compound & symmetry & case & theory & remark & result \\
\hline
Sr$_{2}$Zn$_{2}$Sb$_{2}$O & #194 & - & r2SCAN with spin–orbit coupling & The undoped crystal's own electrons and holes change the coefficient by 10 μV/K or more up to 10¹⁸ per cm³ at 900 K, and the second set's often at heavier doping and lower temperature too. Those values hang on the gap, and on giving electrons and holes the same relaxation time. r2SCAN usually makes a gap too narrow. HSE06 gives these bands a gap of 0.94 eV & undoped thermopower at 600 K with ∇T along a 16 μV/K; undoped thermopower at 900 K with ∇T along a -48 μV/K \\
Ag2Ga2SeS3 & C2 & V on Ga's site & HSE06 & - & charge-state transition level (+/0) referenced to the VBM 0.23 eV; charge-state transition level (+/0) under the CBM 1.80 eV \\
Bi2O2(SO4) & C2/c & F on O's site, site 8f at 0.25 0.47 0.62, in the growth that favours it most & r2SCAN with HSE06 band edges & - & defect formation energy at the valence band maximum (q = +1) -2.07 eV; defect formation energy at the valence band maximum (q = 0) 1.26 eV; defect formation energy at the valence band maximum (q = -1) 5.17 eV \\
EuRuO$_{4}$ & #60 & - & r²SCAN & - & ruthenium electric field gradient (V$_{zz}$) 0.65 ×10²¹ V/m²; quadrupole asymmetry parameter for ruthenium 0.19; size of the Ru NMR quadrupolar coupling C$_{Q}$ 7.28 MHz; position of the highest-frequency peak in the ruthenium NQR spectrum 2.17 MHz \\
SrNiO$_{3}$ & #62 & - & HSE06 & - & computed minimum direct band gap 3.32 eV \\
monoclinic ZrO$_{2}$ & #14 & magnesium–fluorine defect pair (Mg$_{Zr}$–F$_{i}$) & HSE06 & Mg_Zr–F_i(-1) can rearrange into a lower defect; Mg_Zr–F_i can rearrange into a lower defect & metastable charge-state transition level (−/2−) referenced to the VBM 2.33 eV; metastable charge-state transition level (−/2−) under the CBM 2.88 eV \\
BaCaPb & #62 & - & r²SCAN & - & volume per atom 38.9 A^3/atom \\
Y3PdO6 & R-3 & - & r²SCAN & - & yttrium 4d occupation number per atom 1.2; centre of gravity of the occupied Y 4d states with respect to the top of the valence band -3.42 eV; palladium 4d occupation number per atom 8.2; centre of gravity of the occupied Pd 4d states with respect to the top of the valence band -3.21 eV; oxygen 2p occupation number per atom 4.9; centre of gravity of the occupied O 2p states with respect to the top of the valence band -2.97 eV \\